monoclinic PrVO₃ (P2₁/c, No. 14), (10-1) facet, terminated by 2 O, with O beneath, from the bulk band edges
functional: HSE06
remark: 4f levels left out
surface ionization potential: 4.76 eV

triclinic Ag₃FeF₈ (P1, No. 1), (010) facet, F-terminated, with F and 2 Ag beneath, from the bulk band edges
functional: r2SCAN
surface ionization potential: 6.88 eV

trigonal MgHgS₂ (P3m1, No. 156), (10-10) facet, terminated by a half layer of MgS, with HgS beneath, from the bulk band edges
functional: r2SCAN
surface ionization potential: 5.91 eV

trigonal Li₂CoO₂F (P-3m1, No. 164), (10-14) facet, nonmagnetic calculation
functional: r2SCAN+U
surface ionization potential: 5.13 eV

orthorhombic La₂Fe₂Te₅ (Cmc2₁, No. 36), (010) facet
functional: r2SCAN
surface ionization potential: 4.97 eV

AgPtTeO6 (C2/c), (112) surface, ending in 2 O over 2 O and PtTe, from the bulk band edges
functional: HSE06
surface ionization potential: 7.42 eV

half-Heusler HfIrSb, (110) facet, HfIrSb-terminated, with HfIrSb beneath, from the bulk band edges
functional: HSE06
surface ionization potential: 4.44 eV

tetragonal Al₂GeTe (I-42d, No. 122), (110) facet
functional: r2SCAN
surface ionization potential: 5.04 eV

orthorhombic cobalt tetraborate (Cmcm, No. 63), (100) facet, O-terminated, with B beneath, from the bulk band edges
functional: r2SCAN+U
surface ionization potential: 9.65 eV

tetragonal RhAsO₄ (I4₁md, No. 109), (110) facet, terminated by 2 O, with RhAs beneath, from the bulk band edges
functional: r2SCAN
surface ionization potential: 6.44 eV

Mg(NH3)(H5BN)2 (P21/c), (100) surface, ending in half a plane of H over half a plane of H, N, half a plane of H and B, from the bulk band edges
functional: r2SCAN+rVV10
surface ionization potential: 5.34 eV

trigonal NaRhS₂ (P-3m1, No. 164), (11-20) facet, 7.2-Å-thick slab
functional: HSE06
surface ionization potential: 5.31 eV

Ag2SiO3 (P212121), (001) surface, ending in Ag over O, from the bulk band edges
functional: HSE06
surface ionization potential: 5.89 eV

trigonal SrMg₅P₄ (P-3m1, No. 164), (10-12) facet
functional: r2SCAN+rVV10
surface ionization potential: 3.96 eV

triclinic Gd₃CuO₆ (P-1, No. 2), (2-11) facet
functional: r2SCAN
surface ionization potential: 5.83 eV

rhombohedral BeSiF₆ (R-3, No. 148), (01-12) facet
functional: r2SCAN
surface ionization potential: 10.79 eV